Within r2SCAN, NiBe8B [R3m, rhombohedral] is found to have a net moment per formula unit of 0.00 μB. Within PBE, Cs4RbMnS4 [I222, orthorhombic] is found to have a magnetic moment of 0.00 μB per formula unit. Within PBE, MgMnF4 [Cmmm, orthorhombic] is found to have a magnetic moment per formula unit of 5.00 μB. Within r2SCAN+U+rVV10, MnWI5 [Ama2, orthorhombic] is found to have a magnetic moment per formula unit of 0.00 μB. Within r2SCANh, RbAgHfTe3 [P2_1/m, monoclinic] is found to have a net magnetisation per formula unit of 0.00 Bohr magnetons. RhCo [R-3m, rhombohedral] was studied in WC (remark: another spin order may be lower), where its magnetic moment equals 2.03 μB/formula unit. Within r2SCAN, Cs2NbOBr5 [Cmcm, orthorhombic] is found to have a total spin moment per formula unit of 0.00 μB. Within PBEsol, Fe3S4 [F-43m] (remark: another spin order may be lower) is found to have a total magnetic moment of 3.00 μB per formula unit. Within r2SCAN, Zr2FeNiSb2 [I-42d] is found to have a magnetic moment of 0.00 μB per formula unit. K2Sr3I8 [C2/m] was studied in r2SCAN+rVV10, where its total magnetic moment equals 0.00 μB/formula unit. Mo3Rh2Co [P-6m2, hexagonal] was studied in r2SCAN (remark: another spin order may be lower), where its net magnetic moment equals 1.04 μB/formula unit. c-trihafnium tetranitride was studied in r2SCAN, where its magnetic moment equals 0.00 μB per formula unit. Within r2SCAN+rVV10, RaPuCl6 [R-3, rhombohedral] is found to have a net moment of 4.0 μB/formula unit. CuZnAsO4 [R3, rhombohedral] was studied in HSE06, where its net moment per formula unit equals 0.00 μB. 2H-tungsten(IV) sulfide [P6_3/mmc, hexagonal] was studied in r2SCAN+D4, where its total spin moment equals 0.00 μB/formula unit. Within PBE, SmRu [Pnma, orthorhombic] (remark: 4f moments left out) is found to have a total spin moment of 0.00 μB/formula unit. Within r2SCAN, NbCrB2 [Amm2, orthorhombic] is found to have a magnetic moment of 0.00 μB per formula unit. Within r2SCAN, La5Sn2Bi2 [Cmce, orthorhombic] is found to have a magnetic moment of 0.91 μB per formula unit. NaZnFeF6 [P-31c, trigonal] was studied in r2SCAN+U, where its total magnetic moment per formula unit equals 0.00 μB. Within r2SCAN+rVV10, HgGa2S2 [Pnnm, orthorhombic] is found to have a total magnetic moment of 0.00 μB per formula unit. Within r2SCAN, ScMg3 [P-3m1, trigonal] (remark: the magnetic order is undecided) is found to have a net moment per formula unit of 0.5 μB. Within r2SCAN, Pd2PtSn [P4/mmm, tetragonal] is found to have a net magnetisation per formula unit of 0.00 Bohr magnetons. Within PBEsol, HgMnS2 [P3m1, trigonal] (remark: another spin order may be lower) is found to have a net moment of 4.99 μB/formula unit. Within r2SCANh, Ca23HgSb8(BO3)8 [P-6m2, hexagonal] is found to have a magnetic moment of 0.00 μB/formula unit. Sc4B [P-6m2] was studied in r2SCAN (remark: the magnetic order is undecided), where its total spin moment equals 2.31 μB per formula unit. NiTh2N3 [Immm, orthorhombic] was studied in r2SCAN+rVV10, where its total magnetic moment equals 0.00 μB per formula unit. TbFe6Al6 [Immm] was studied in r2SCAN (remark: 4f moments left out; the magnetic order is undecided), where its magnetic moment equals 12.31 μB per formula unit. Within r2SCAN, ScCo3Al2 [P-3m1, trigonal] is found to have a magnetic moment of 0.00 μB per formula unit. Within r2SCAN+rVV10, Ba8AgP5 [I-4, tetragonal] is found to have a magnetic moment of 0.00 μB per formula unit. (PHF2)(PF3) [P1] was studied in r2SCAN+D4, where its total magnetic moment equals 0.00 μB/formula unit. Within r2SCAN, Zr3Bi [I-4, tetragonal] is found to have a total magnetic moment per formula unit of 0.00 μB. Within r2SCAN, Pu4CeCo3 [I4/mcm, tetragonal] (remark: doubtful; another spin order may be lower) is found to have a net magnetic moment of 21.10 μB per formula unit.